## RbMnS2 (space group I-4m2)
DFT (PBEsol) results
remark: not the ground state
elastic stiffness coefficient c12: 12.02 GPa
elastic stiffness coefficient c13: 33.50 GPa
elastic stiffness coefficient c33: 57.53 GPa
elastic stiffness coefficient c44: 24.24 GPa
largest local magnetic moment (spin contribution): 3.539 Bohr magnetons
spin-orbit-induced magnetic anisotropy energy (positive for an easy axis): 0.020 meV/atom